Simulation summary

Task: estimate the LDA result for GeBiSbTe₄ (space group I4̄m2).
Answer: unit cell volume (Z = 2) 444.0 Å³ and volume per atom 31.71 Å³

Q: What does HSE06+D3 give for ZrS2Br2 (space group C2/m)?
A: The unit-cell volume is 543.7 Å³ and the number of atoms in the cell is 20.

Task: estimate the PBEsol result for Cr₃CoB₂ (space group Fmm2).
Answer: cell volume 212.9 Å³ and number of formula units Z 4

Q: What does rev-vdW-DF2 give for Pb₂HgO₂Cl₂ (space group C2/m)?
A: The unit cell volume (14 atoms) is 307.3 Å³.

Task: estimate the r2SCAN result for half-Heusler MnPtSb.
Answer: unit cell volume (Z = 4) 240.2 Å³ and volume per atom 20.02 Å³

Q: What does PBE give for WMoN (space group P2/m)?
A: The cell volume V (Z = 2) is 73.12 Å³.

Q: What does PBEsol give for Cr₃Ge (space group Cmmm)?
A: The volume of the unit cell is 96.28 Å³, the number of formula units Z is 2 and the volume per atom is 12.04 Å³.

Q: What does r2SCAN give for Ca₂Ni₄RhSb₃ (space group P4̄m2)?
A: The unit-cell volume is 184.5 Å³, the number of formula units Z is 1 and the volume per atom is 18.45 Å³.

Q: What does PET-OMAD-S (machine-learned potential) give for Mg₂PI (space group R3m)?
A: The conventional cell volume (hexagonal axes, 12 atoms) is 288.1 Å³.

Q: What does r2SCAN give for silica (space group C2/m)?
A: The volume of the unit cell (18 atoms) is 147.0 Å³.

Task: estimate the MACE-MPA-0 (machine-learned potential) result for rutile-type chromium dioxide.
Answer: volume of the conventional unit cell 60.43 Å³, number of atoms in the cell 6 and volume per atom 10.07 Å³

Q: What does r2SCAN+rVV10 give for Nb6Pt7 (space group R-3m)?
A: The unit-cell volume (hexagonal axes, Z = 3) is 643.7 Å³.